DFT results

r²SCAN gives Mg2InPN4 (space group Pmn21) a vibrational entropy (50 K) of 4.8 J/(mol K), a vibrational entropy (100 K) of 22.4 J/(mol K), a vibrational entropy (200 K) of 68.0 J/(mol K), a vibrational entropy (298 K) of 113.6 J/(mol K), a vibrational entropy (600 K) of 223.2 J/(mol K) and a vibrational entropy (1000 K) of 317.6 J/(mol K).
r²SCAN predicts that Sr2ZnGa4Al3 (space group P-4m2) has an energy above hull of 31 meV/atom, a cohesive energy of 3.13 eV/atom, a states at Fermi level of 0.20 per eV per atom, an unenhanced Sommerfeld coefficient of 4.8 mJ/(mol K²) and a density of 4.76 g/cm³.
r²SCAN gives CeAu3Al7 (space group R-3c) an energy above hull of 20 meV/atom, a cohesive energy of 4.13 eV/atom, a states at Fermi level of 0.27 per eV per atom, an unenhanced Sommerfeld coefficient of 6.9 mJ/(mol K²), a density of 7.59 g/cm³ and a formation energy with spin-orbit coupling of -0.584 eV/atom.
r2SCAN+rVV10 predicts that non-crystalline Hf0.59Si0.3Al0.11Ox (remark: a learned potential made the glass) has a vibrational entropy at 300 K of 2.16 k_B per atom and a zero-point energy of 80.8 meV/atom.
PBEsol+DMFT gives CGaRu (space group P21/m) an electronic heat capacity coefficient γ of 3.327 mJ/(mol K²).
PBEsol+DMFT gives CoNi5 (space group Cmmm) an electronic heat capacity coefficient γ of 150.66 mJ/(mol K²).
PBEsol+DMFT gives the (001) surface of Ti3TaMo8 (space group Immm) (4.8 Å film) an electronic heat capacity coefficient γ of 56.08 mJ/(mol K²).
r²SCAN gives AgLa2Ni (space group P4/mmm) an energy above hull of 53 meV/atom, a cohesive energy of 4.06 eV/atom, a states at Fermi level of 1.11 per eV per atom, an unenhanced Sommerfeld coefficient of 10.44 mJ/(mol K²) and a density of 7.45 g/cm³.
PBEsol+DMFT at 600 K with a fixed double counting gives Pd3Si (space group Pm-3m) a magnetic ions' share of the states at the poorer edge of the gap by DMFT, taken as 0 if there is no gap or a wide band sets it of 0.00 % and an electronic heat capacity coefficient by DMFT of 1.484 mJ/(mol K²).
PBEsol+DMFT gives CoPt2W (space group Cmcm) (at 2 GPa) an electronic heat capacity coefficient γ of 15.952 mJ/(mol K²).
r²SCAN predicts that CuPd3 (space group I4/mmm) has an energy above hull of 6 meV/atom, a cohesive energy of 4.10 eV/atom, a states at Fermi level of 1.06 per eV per atom, an unenhanced Sommerfeld coefficient of 10.04 mJ/(mol K²) and a density of 11.22 g/cm³.
PBEsol+DMFT gives Te4TiZr (space group P2/m) (-1% uniaxial strain along [001]) an electronic heat capacity coefficient γ of 5.400 mJ/(mol K²).
r2SCAN+rVV10 predicts that MnNiSe4 (space group P2/m) has an energy above hull of 35 meV/atom, a cohesive energy of 3.68 eV/atom, a states at Fermi level of 0.31 per eV per atom, an unenhanced Sommerfeld coefficient of 4.32 mJ/(mol K²) and a density of 6.08 g/cm³.
r²SCAN predicts that Ti2NiRh2 (space group Cmc21) has an energy above hull of 114 meV/atom, a cohesive energy of 5.61 eV/atom, a states at Fermi level of 0.55 per eV per atom, an unenhanced Sommerfeld coefficient of 6.45 mJ/(mol K²) and a density of 8.51 g/cm³.
PBEsol+DMFT predicts that PdSn (space group P6/mmm) (on the lattice of AgSn) has an electronic heat capacity coefficient γ of 2.950 mJ/(mol K²).
r2SCAN+rVV10 gives Td-NbIrTe4 (space group Pmn21) an energy above hull of 0.0 meV/atom, a cohesive energy of 4.53 eV/atom, a states at Fermi level of 0.17 per eV per atom, an unenhanced Sommerfeld coefficient of 2.40 mJ/(mol K²), a density of 8.28 g/cm³ and a formation energy with spin-orbit coupling of -0.457 eV/atom.
r²SCAN gives Eu4LiO12Ti3 (space group P-1) an energy above hull of 6 meV/atom, a cohesive energy of 6.21 eV/atom, a states at Fermi level of 0.69 per eV per atom, an unenhanced Sommerfeld coefficient of 32.6 mJ/(mol K²) and a density of 6.79 g/cm³.
r²SCAN gives AuRuY4 (space group C2/c) an energy above hull of 18 meV/atom, a cohesive energy of 4.87 eV/atom, a states at Fermi level of 0.87 per eV per atom, an unenhanced Sommerfeld coefficient of 12.30 mJ/(mol K²), a density of 6.92 g/cm³ and a formation energy with spin-orbit coupling of -0.520 eV/atom.
r²SCAN gives GaNbPt (space group P-6m2) an energy above hull of 87 meV/atom, a cohesive energy of 5.62 eV/atom, a states at Fermi level of 0.55 per eV per atom, an unenhanced Sommerfeld coefficient of 3.87 mJ/(mol K²), a density of 12.58 g/cm³ and a formation energy with spin-orbit coupling of -0.632 eV/atom.
r²SCAN gives Ag3Au8In (space group P2/m) an energy above hull of 13 meV/atom, a cohesive energy of 3.29 eV/atom, a states at Fermi level of 0.26 per eV per atom, an unenhanced Sommerfeld coefficient of 7.4 mJ/(mol K²), a density of 15.71 g/cm³ and a formation energy with spin-orbit coupling of -0.084 eV/atom.
r²SCAN gives NaSr3NbO6 (space group R-3c) a vibrational entropy (50 K) of 16 J/(mol K), a vibrational entropy (100 K) of 68 J/(mol K), a vibrational entropy (200 K) of 175 J/(mol K), a vibrational entropy (298 K) of 260 J/(mol K), a vibrational entropy (600 K) of 432 J/(mol K) and a vibrational entropy (1000 K) of 569 J/(mol K).
PBEsol+DMFT predicts that HfRh2Zn (space group Immm) has an electronic heat capacity coefficient γ of 1.936 mJ/(mol K²).
PBEsol gives AsB2Bi (space group P-4m2) a lowest optical phonon at the zone centre (negative if imaginary) of 125.7 cm⁻¹, a mean linear thermal expansion coefficient at 300 K of 5.154 10⁻⁶/K, a thermal expansion coefficient across the c axis at 300 K of 5.243 10⁻⁶/K, a thermal expansion coefficient along the c axis at 300 K of 4.974 10⁻⁶/K, a mean Grüneisen parameter at 300 K of 0.882 and a heat capacity at constant pressure at 300 K of 75.28 J/(mol K).
r²SCAN gives ScMoC2 (space group P63/mmc) an energy above hull of 6 meV/atom, a cohesive energy of 6.68 eV/atom, a states at Fermi level of 0.69 per eV per atom, an unenhanced Sommerfeld coefficient of 6.48 mJ/(mol K²) and a density of 6.18 g/cm³.